Calculated properties

Crystal & Space group & Theory & Unit cell volume (14 atoms) [Å³] & Volume per atom [Å³] \\
\hline
orthorhombic CoCu2GeAs3 & Imm2 & r²SCAN+rVV10 & 254.1 & 18.15 \\